Simulation summary

crystal & space group & case & functional & remark & result \\
\hline
R-3m Sr2NBr(10-14) on F-43m SiC(110) & - & - & r2SCAN+rVV10 with HSE06 band edges & - & valence offset (film less substrate) -0.28 eV; conduction offset (film less substrate) 0.37 eV \\
orthorhombic As$_2$Si$_2$Ti$_5$ & Cmce, #64 & - & r²SCAN & - & nearest neighbours (Si–Si) 2.41 Å; nearest neighbours (Ti–As) 2.59 Å; nearest neighbours (Ti–Si) 2.59 Å \\
rhombohedral CaO$_6$Y$_2$Zr & R3, #146 & nitrogen-for-oxygen substitution (N$_\text{O}$), site 9b at 0.01 0.37 0.78 & r2SCAN with HSE06 band edges & - & unpaired electrons (charge +3) 0.00; unpaired electrons (charge +2) 1; unpaired electrons (charge +1) 0.00; unpaired electrons (charge 0) 1; unpaired electrons (charge -1) 0.00 \\
bixbyite indium oxide & - & indium vacancy (V$_\text{In}$) diffusion, q = -3 & CCSD(T) embedded in RPA+ & not checked against measurements & migration barrier (one hop, over the second shortest distance, 3.37 Å) 2.17 eV \\